trigonal Sr2RuGa6 (space group #164) by DFT-r2SCAN -> hull distance 147 meV atom⁻¹, cohesive energy per atom 3.39 eV atom⁻¹, density of states at the Fermi energy 0.31 per eV per atom, bare electronic specific heat coefficient γ 6.48 mJ/(mol K²), density 6.30 g cm⁻³
orthorhombic MgAg2Au3 (space group #65) by DFT-r2SCAN -> hull distance 18 meV atom⁻¹, cohesive energy per atom 3.21 eV atom⁻¹, density of states at the Fermi energy 0.27 per eV per atom, bare electronic specific heat coefficient γ 3.72 mJ/(mol K²), density 13.26 g cm⁻³, DFT+SOC formation energy -0.258 eV atom⁻¹
CuIrO4 (space group I41md) by DFT-r2SCAN -> hull distance 11 meV atom⁻¹, cohesive energy per atom 4.48 eV atom⁻¹, density of states at the Fermi energy 0.24 per eV per atom, bare electronic specific heat coefficient γ 3.36 mJ/(mol K²), density 8.71 g cm⁻³, DFT+SOC formation energy -0.766 eV atom⁻¹
orthorhombic Ce3Ni2Ga2 (space group #57) by DFT-r2SCAN -> hull distance 40 meV atom⁻¹, cohesive energy per atom 4.35 eV atom⁻¹, density of states at the Fermi energy 1.30 per eV per atom, bare electronic specific heat coefficient γ 21.35 mJ/(mol K²), density 7.69 g cm⁻³
tetragonal MnRh5Ga4 (space group #123) by DFT-r2SCAN -> hull distance 30 meV atom⁻¹, cohesive energy per atom 4.89 eV atom⁻¹, density of states at the Fermi energy 0.19 per eV per atom, bare electronic specific heat coefficient γ 4.6 mJ/(mol K²), density 10.33 g cm⁻³
trigonal Ti2Ta6W (space group #164) by DFT-r2SCAN -> hull distance 45 meV atom⁻¹, cohesive energy per atom 7.22 eV atom⁻¹, density of states at the Fermi energy 1.16 per eV per atom, bare electronic specific heat coefficient γ 24.66 mJ/(mol K²), density 14.36 g cm⁻³, DFT+SOC formation energy 0.012 eV atom⁻¹
tetragonal Sc2FePt9 (space group #123) by DFT-r2SCAN -> hull distance 4 meV atom⁻¹, cohesive energy per atom 6.16 eV atom⁻¹, density of states at the Fermi energy 0.62 per eV per atom, bare electronic specific heat coefficient γ 17.6 mJ/(mol K²), density 17.09 g cm⁻³, DFT+SOC formation energy -0.813 eV atom⁻¹
TaMnB (space group Pmma) by DFT-r2SCAN -> hull distance 37 meV atom⁻¹, cohesive energy per atom 6.35 eV atom⁻¹, density of states at the Fermi energy 0.30 per eV per atom, bare electronic specific heat coefficient γ 2.13 mJ/(mol K²), density 12.44 g cm⁻³, DFT+SOC formation energy -0.556 eV atom⁻¹
monoclinic ZrSbSe4 (space group #12) by r2SCAN+rVV10 -> hull distance 69 meV atom⁻¹, cohesive energy per atom 4.12 eV atom⁻¹, density of states at the Fermi energy 0.35 per eV per atom, bare electronic specific heat coefficient γ 4.98 mJ/(mol K²), density 5.47 g cm⁻³, DFT+SOC formation energy -0.855 eV atom⁻¹
orthorhombic Zr3Ru (space group #63) by DFT-r2SCAN -> hull distance 78 meV atom⁻¹, cohesive energy per atom 6.12 eV atom⁻¹, density of states at the Fermi energy 1.15 per eV per atom, bare electronic specific heat coefficient γ 10.80 mJ/(mol K²), density 7.41 g cm⁻³
trigonal Cs3LiPu2Cl9 (space group #164) by r2SCAN+rVV10 -> hull distance 0.0 meV atom⁻¹, cohesive energy per atom 3.94 eV atom⁻¹, density of states at the Fermi energy 0.35 per eV per atom, bare electronic specific heat coefficient γ 12.4 mJ/(mol K²), density 4.35 g cm⁻³, DFT+SOC formation energy -2.371 eV atom⁻¹
monoclinic Co3Ni8 (space group #12) by DFT-r2SCAN -> hull distance 10 meV atom⁻¹, cohesive energy per atom 4.68 eV atom⁻¹, density of states at the Fermi energy 0.84 per eV per atom, bare electronic specific heat coefficient γ 21.8 mJ/(mol K²), density 9.23 g cm⁻³